1. Mn-Rh-Zn compound MnRh2Zn6 [C2/m, #12]: DFT-r2SCAN elastic stiffness C44 86.2 GPa, elastic stiffness C55 73.1 GPa, elastic stiffness C66 77.6 GPa, elastic stiffness C15 -3.2 GPa, elastic stiffness C25 -0.3 GPa, elastic stiffness C35 4.2 GPa
2. strontium magnesium bismuth phosphide Sr2MgBiP [Cmc2_1, #36]: DFT-HSE06 electronic dielectric constant 8.43, refraction index 2.90, refractive index anisotropy (Δn) 0.109, electronic zero-frequency reflectivity R(0) 0.238, αe 25.7 Å³ per formula unit
3. sodium tetrafluoroaurate(III) [I4/mcm, #140], p-type carriers: r2SCAN + spin-orbit coupling peak relaxation-time-normalized power factor at 300 K 21 ×10¹⁰ W/(m K² s), peak relaxation-time-normalized power factor at 600 K 30 ×10¹⁰ W/(m K² s), peak relaxation-time-normalized power factor at 900 K 30 ×10¹⁰ W/(m K² s)
4. CsKTlGaPb2 [Pmm2], 1 + 1 superlattice: DFT-PBEsol mean atomic volume 36.2 Å3/atom